DFT results

| Formula | Symmetry | System | Theory | Result |
|---|---|---|---|---|
| Hf$_3$TiCN$_3$ | P4mm, no. 99 | - | PET-OMAD-S (machine-learned potential) | lowest optical phonon at the zone centre (negative if imaginary) 103.9 cm⁻¹ |
| Hg$_4$ZnSe$_2$Te$_3$ | R3m, no. 160 | -1% biaxial strain in the (11-20) plane | Stillinger-Weber (force field) | lowest optical phonon at the zone centre (negative if imaginary) 23.78 cm⁻¹ |
| V$_{15}$Mn | Cmmm, no. 65 | - | PET-OMat-S (machine-learned potential) | lowest optical phonon at the zone centre (negative if imaginary) 95.90 cm⁻¹ |
| Ti$_5$Co | Cmmm, no. 65 | - | DFT-r2SCAN | lowest optical phonon at the zone centre (negative if imaginary) 69.49 cm⁻¹ |
| Cs$_2$LiAlCl$_6$ | Fm-3m, no. 225 | - | DFT-PBEsol | lowest optical phonon at the zone centre (negative if imaginary) 59.60 cm⁻¹; mean electronic relative permittivity 3.135; long-wavelength refractive index (mean over directions) 1.771; birefringence (extraordinary less ordinary index) 0.000 |
| Ag$_2$CdSiSSe$_3$ | Cm, no. 8 | +2% biaxial strain in the (001) plane | HSE12 | lowest optical phonon at the zone centre (negative if imaginary) 37.65 cm⁻¹ |
| silicon(IV) sulfide (SiS$_2$) | Pna2$_1$, no. 33 | - | DFT-r2SCAN | lowest optical phonon at the zone centre (negative if imaginary) 95.18 cm⁻¹; mean lattice thermal conductivity at 300 K 7.256 W/(m K); mean lattice thermal conductivity at 300 K with a single isotope of each element 7.335 W/(m K) |
| ordered Zn$_{0.5}$Hg$_{0.5}$O | C2/c, no. 15 | -1.5% biaxial strain in the (001) plane | DFT-r2SCAN | lowest optical phonon at the zone centre (negative if imaginary) 41.91 cm⁻¹ |